First-principles data

1. Cr3HfCN3 (space group P4/mmm): PET-OMat-S (machine-learned potential) atomic volume 9.9 A^3/atom